Formula & Symmetry & measured & Method & Molar heat capacity Cp at 300 K using the PBEsol functional [J/(mol K)] \\
\hline
bismuth scandate (BiScO3) & R3c & - & PBEsol, quasi-harmonic to first order, at constant pressure & 104.0 \\
B1 lanthanum monosulfide (LaS) & - & heat capacity = 11.498 cal/(mol K) (298 K) & PBEsol, quasi-harmonic to first order, at constant pressure, with the electrons' part, if any & 48.0 \\
NbW3 & P4/mmm & - & PBEsol, quasi-harmonic to first order, at constant pressure & 95.6 \\
KNO & P2_1/c & - & PBEsol, quasi-harmonic to first order, at constant pressure, with the electrons' part, if any & 60.3 \\
LaMo2Si2B & P4/mmm & - & PBEsol, quasi-harmonic to first order, at constant pressure, with the electrons' part, if any & 130.2 \\
Th5BBi3 & P63/mcm & - & PBEsol, quasi-harmonic to first order, at constant pressure, with the electrons' part, if any & 223.2 \\
NbNi5Ga4 & P-3m1 & - & PBEsol, quasi-harmonic to first order, at constant pressure, with the electrons' part, if any & 246 \\
TbAl4 & Imma & - & PBEsol, quasi-harmonic to first order, at constant pressure, with the electrons' part, if any & 117.0 \\
Tb2RuIn & Fm-3m & - & PBEsol, quasi-harmonic to first order, at constant pressure, with the electrons' part, if any & 101.2 \\
ScNb5Ga2Si2 & Amm2 & - & PBEsol, quasi-harmonic to first order, at constant pressure, with the electrons' part, if any & 229 \\
CaBe2Ge2-type PrNi2As2 & - & - & PBEsol, quasi-harmonic to first order, at constant pressure, with the electrons' part, if any & 122.0 \\
perovskite-type NdRh3B & - & - & PBEsol, quasi-harmonic to first order, at constant pressure, with the electrons' part, if any & 114.0 \\
TaNiB & Pnma & - & PBEsol, quasi-harmonic to first order, at constant pressure & 62.1 \\
rock-salt ScBi & Fm-3m & - & PBEsol, quasi-harmonic to first order, at constant pressure & 49.0 \\
CsLiBrCl & P4/nmm & - & PBEsol, quasi-harmonic to first order, at constant pressure, with the electrons' part, if any & 105.2 \\
LaRuSi3 & I4mm & - & PBEsol, quasi-harmonic to first order, at constant pressure, with the electrons' part, if any & 114.5 \\
KRh2GeP & Pnma & - & PBEsol, quasi-harmonic to first order, at constant pressure & 117.5 \\
PrMgPdZn3 & R3m & - & PBEsol, quasi-harmonic to first order, at constant pressure, with the electrons' part, if any & 150.6 \\
ErCuP2 & Pnma & - & PBEsol, quasi-harmonic to first order, at constant pressure, with the electrons' part, if any & 93.2 \\
PrThB4C4 & P4/m & - & PBEsol, quasi-harmonic to first order, at constant pressure & 148 \\
PmAlSi & I4_1md & - & PBEsol, quasi-harmonic to first order, at constant pressure & 67.8 \\
elpasolite-type K2LiFeF6 & Fm-3m & - & PBEsol, quasi-harmonic to first order, at constant pressure, with the electrons' part, if any & 236 \\
skutterudite LaRu4As12 & - & - & PBEsol, quasi-harmonic to first order, at constant pressure, with the electrons' part, if any & 403 \\
LuUC2 & R-3m & - & PBEsol, quasi-harmonic to first order, at constant pressure, with the electrons' part, if any & 89.2 \\
potassium lanthanum fluoride (KLaF4) & P4/mmm & - & PBEsol, quasi-harmonic to first order, at constant pressure, with the electrons' part, if any & 141.0 \\
NiSi2P3 & Cmc21 & - & PBEsol, quasi-harmonic to first order, at constant pressure, with the electrons' part, if any & 124.8 \\
Si8BAs & P1 & - & PBEsol, quasi-harmonic to first order, at constant pressure, with the electrons' part, if any & 196 \\
Cs2KVF6 & Fm-3m & - & PBEsol, quasi-harmonic to first order, at constant pressure & 241 \\
Hf3B2N2 & R-3m & - & PBEsol, quasi-harmonic to first order, at constant pressure & 129.5 \\
Al4CO3S & Cmc21 & - & PBEsol, quasi-harmonic to first order, at constant pressure, with the electrons' part, if any & 155.7 \\
hexagonal titanium diboride (TiB2) & - & heat capacity = 43.8 J/(mol K) (hexagonal, ceramic, 300 K) & PBEsol, quasi-harmonic to first order, at constant pressure & 44.1 \\
Li3In & Fm-3m & - & PBEsol, quasi-harmonic to first order, at constant pressure, with the electrons' part, if any & 93.6 \\